At the HSE06 with r2SCAN's spin-orbit shift level, the WS2/WSe2 vdW heterojunction shows a calculated lower sheet's gap of 1.72 eV and a calculated upper sheet's gap of 2.04 eV.
At the HSE06 level, antisite Pb on the Zr sublattice (Pb_Zr) in Pb5ZrTi4O15 (Cmm2) shows a transition level above valence band (0/-2) of 1.92 eV and a transition level below conduction band (0/-2) of 1.29 eV.
According to r2SCAN shifted to the HSE06 gap, BaAl(BO3)F2 (P63/m) has a refractive index at long wavelengths of 1.62, an electronic permittivity of 2.61, a refractive index at 589 nm of 1.63, a birefringence at long wavelengths of 0.032, a birefringence at 589 nm of 0.033 and a Abbe number of 83.
According to r2SCAN shifted to the HSE06 gap+SOC, Na2TlBiSe4 (P2/m) has a refractive index at 589 nm (perpendicular to the ab plane) of 3.38, a refractive index at 589 nm (along a) of 3.63 and a refractive index at 589 nm (along b) of 3.81.
According to r2SCAN+rVV10, In5I5Br (C2/m) has a mean Bader charge (In) of 0.69 e, a mean Bader charge (I) of -0.55 e and a mean Bader charge (Br) of -0.69 e.
At the r2SCAN, for the best-conducting or the mean polarisation level, Li3Mg2Si5 (P4/mmm) shows an energy of the lowest plasmon for the best-conducting or the mean polarisation of 15.64 eV.
According to r2SCAN with HSE06 band edges, F on Se's site in Ag2MgSiSe3S (Cm) (site 4b at 0.11 0.23 0.71, in the growth that favours it most) has a formation energy with Fermi level at valence band top (charge +1) of 0.76 eV, a formation energy with Fermi level at valence band top (charge 0) of 2.53 eV and a formation energy with Fermi level at valence band top (charge -1) of 3.73 eV.
At the HSE06 level, BaLaSb2Se6 (P2_1/c) shows a calculated band gap of 1.08 eV.
At the r2SCAN+rVV10 level, the tetragonal FePd (001)/L21 Co2FeSi (100) interface shows a shortest distance across of 2.46 Å.
At the r²SCAN level, LaIn5 (Immm) shows an electrons per atom (filled shells, In 5p) of 1.8 and a band centre from the Fermi level (filled shells, In 5p) of -3.01 eV.
According to r2SCAN+rVV10, Rb2RaO2 (P2_1/c) has an energy above hull of 42 meV/atom, a cohesive energy of 3.48 eV/atom, a density of 5.51 g/cm³ and a formation energy with spin-orbit coupling of -1.679 eV/atom.
According to r2SCAN+rVV10, Ra3ThS7 (Imm2) has a hole mass (along a) of 1.3 m_e, a hole mass (along b) of 1.8 m_e and a hole mass (along c) of 7.2 m_e.
At the r²SCAN level, HfTaNb6 (Amm2) shows an interband ε2 (0.5 eV) of 153, an interband ε2 (0.75 eV) of 61, an interband ε2 (1 eV) of 27, an interband ε2 (1.25 eV) of 20, an interband ε2 (1.5 eV) of 17 and an interband ε2 (2 eV) of 12.
According to r²SCAN, BaY2In3 (P4/mmm) has a bulk modulus of 46 GPa.
At the r²SCAN level, Y3SbSe2 (P-3m1) shows a magnetic moment of 0.00 μB/atom.
According to r2SCAN+rVV10, a (10-12) slab of EuAuSb (P6_3/mmc) (outermost layer AuSb, subsurface 2 Eu) has an outer atoms move out from slab middle (Au) of -0.50 Å and an outer atoms move out from slab middle (Sb) of 0.09 Å.
At the r²SCAN level, Ce2CuSbS5 (Ima2) shows a magnetic moment of 0.00 μB/atom.
According to r2SCAN with HSE06 band edges, antisite Zn on the Ag sublattice (Zn_Ag) in AgZnGaS3 (Cm) (optimal growth conditions for forming the defect) has a formation energy with Fermi level in mid gap of 0.40 eV.
At the r²SCAN level, Mg4Ag2Al (R-3m) shows a volume of 19.9 Å³/atom.
At the r2SCAN+SOC level, MgHgSi2P4 (I-4) shows a undoped conductivity over relaxation time (a, 900 K) of 0.00023 ×10¹⁸ per Ω m s and a undoped conductivity over relaxation time (c, 900 K) of 0.00015 ×10¹⁸ per Ω m s.
At the PET-OMAD-S (machine-learned potential) level, TaNbCo4Al6 (I4/mmm) ((100) biaxial strain, ε = -1%) shows a lowest optical phonon at the zone centre (negative if imaginary) of 119.7 cm⁻¹.
According to r²SCAN, Cs8Ag (I4/m) has a largest atomic moment of 0.04 μB, a magnetisation of 0.00 T and a size of the spin polarisation at Fermi level of 0.00 %.
At the HSE06 level, RuRhPt4Al6 (I4/mmm) shows a density of states within about 0.4 eV of the Fermi level of 0.206 states/eV per atom and a highest zone-centre vibration of the computed cell of 382.6 cm⁻¹.
According to vdW-DF3-opt2, a (110) thin film of ScAg8Zn2 (slab thickness of about 8 Å, indexed in the ordered cell, Ag atoms nearest the surface replaced with Au) has a density of states within about 0.2 eV of the Fermi level of 0.409 states/eV per atom.
At the r²SCAN level, BaAl2Ge2 (I4/mmm) shows a field gradient Vzz (Ba) of -0.89 ×10²¹ V/m², a field gradient's asymmetry (Ba) of 0.00, a quadrupole coupling size (Ba) of 5.09 MHz, a highest NQR line (Ba) of 2.54 MHz, a field gradient Vzz (Al) of -1.28 ×10²¹ V/m² and a field gradient's asymmetry (Al) of 0.00.
At the r²SCAN level, Sr2AcSbO6 (P2_1/c) shows a field gradient Vzz (Sb) of -1.78 ×10²¹ V/m², a field gradient's asymmetry (Sb) of 0.90, a quadrupole coupling size (Sb) of 23.4 MHz and a highest NQR line (Sb) of 6.28 MHz.
At the r2SCAN+U level, Fe2V4O13 (P21/c) shows a calculated band gap of 2.58 eV.
At the r2SCAN+rVV10 level, the rock-salt MgO (100)/tetragonal Bi2O2Te (103) interface shows a work of separation of 0.55 J/m², a shortest distance across of 2.18 Å and an interface dipole of -0.44 eV.
At the r2SCAN with HSE06 band edges level, the P self-interstitial (P_i) in MgSnP2 (I-42d) (optimal growth conditions for forming the defect) (remark: further charges may be stable) shows a formation energy with Fermi level in mid gap of 2.38 eV.
According to r²SCAN, CsKLi2ZrSe4 (P2) (-1% strain applied along the [100] axis) has a lowest optical phonon at the zone centre (negative if imaginary) of 23.64 cm⁻¹, a mean electronic relative permittivity of 3.792 and a long-wavelength refractive index (mean over directions) of 1.947.
At the HSE06 level, chalcopyrite LiGaTe2 (I-42d) shows a calculated least direct gap of 2.64 eV, a calculated band gap with spin-orbit coupling of 2.24 eV and a calculated least direct gap with spin-orbit coupling of 2.37 eV. In the lab, it shows a band gap of 2.31 eV (chalcopyrite) and a band gap of 2.41 eV (chalcopyrite, single crystal, 298 K).
According to r²SCAN, LaSc2Ag2In2 (R-3m) has a mean interband ε2 from 800 to 2500 nm of 29.